DFT results

PET-OMat-S (machine-learned potential) predicts that the YMn2B2(100) surface [I4/mmm] (film thickness 5.1 Å) has a surface formation energy of 2.31 J m-2. r²SCAN gives the (20-3) surface of Mn5Co2 [C2/m] a surface formation energy of 1.91 J m-2. r²SCAN predicts that the Sc4PdGa3(110) surface [P4/mmm] (film thickness 4.7 Å) has a surface formation energy of 1.31 J m-2. r²SCAN predicts that the Ta2Si(110) surface [I4/mcm] has a surface formation energy of 3.06 J m-2.